DFT results

Within r²SCAN, Li2SrGeS4 in I-42m is found to have a volume of the conventional unit cell of 336.8 Å³, a number of atoms in the cell of 16 and a volume per atom of 21.05 Å³.